Calculated properties

lanthanum monoantimonide [P6$_3$/mmc]
functional: BEEF-vdW
unit-cell volume: 147.4 Å³
number of atoms in the cell: 4

maricite sodium nickel orthophosphate [Pnma]
functional: r²SCAN+U
unit cell volume (Z = 4): 293.7 Å³